Compound; Space group; Method; Total magnetic moment per formula unit [μB]
tetragonal BiLaO2I2; P4mm; DFT (r2SCAN); 0.00